First-principles data

- Nb5HfN6 (C2/m, No. 12): SevenNet-0 (machine-learned potential) volume of the conventional unit cell 266.4 Å³, number of atoms in the cell 24
- Sc2O2Te (I4/mmm, No. 139): PET-OMAD-S (machine-learned potential) volume of the conventional unit cell (Z = 2) 155.7 Å³
- Ti5Si3 (P63/mcm): r2SCAN meta-GGA volume of the conventional unit cell 245.3 Å³, number of atoms in the cell 16
- Ca5Sr3N4Se (Cm, No. 8): r2SCAN meta-GGA volume of the conventional unit cell 634.8 Å³, number of atoms in the cell 26
- C15 Ir2Nd: MACE-MPA-0 (machine-learned potential) volume of the conventional unit cell (Z = 8) 456.4 Å³, volume per atom 19.02 Å³
- AlAuBa (P213, No. 198): r2SCAN meta-GGA volume of the conventional unit cell 343.8 Å³, number of formula units Z 4
- MgCdO2 (P-4m2, No. 115): DFT (PBEsol) volume of the conventional unit cell 55.45 Å³, number of atoms in the cell 4
- AuSbTe (P21/c, No. 14): r²SCAN+rVV10 volume of the conventional unit cell (12 atoms) 350.9 Å³